Simulation summary

r2SCAN+rVV10 run on CsHg2Br5 (P21/m) finished: constant-volume heat capacity at 50 K = 135.2 J/(mol K), constant-volume heat capacity at 100 K = 172.8 J/(mol K), constant-volume heat capacity at 200 K = 191.2 J/(mol K), constant-volume heat capacity at 298 K = 196.0 J/(mol K), constant-volume heat capacity at 600 K = 198.4 J/(mol K), constant-volume heat capacity at 1000 K = 199.2 J/(mol K)
r²SCAN run on Ca3BiO3Cl3 (Pnma) finished: constant-volume heat capacity at 50 K = 62 J/(mol K), constant-volume heat capacity at 100 K = 129 J/(mol K), constant-volume heat capacity at 200 K = 194 J/(mol K), constant-volume heat capacity at 298 K = 219 J/(mol K), constant-volume heat capacity at 600 K = 241 J/(mol K), constant-volume heat capacity at 1000 K = 246 J/(mol K)